crystal	space group	functional	imaginary part of the interband dielectric function at 0.5 eV	imaginary part of the interband dielectric function at 0.75 eV	imaginary part of the interband dielectric function at 1 eV	imaginary part of the interband dielectric function at 1.25 eV	imaginary part of the interband dielectric function at 1.5 eV	imaginary part of the interband dielectric function at 2 eV
SrMgNiGa	R3m, no. 160	DFT (r2SCAN)	58	39	28	18	8.8	9.7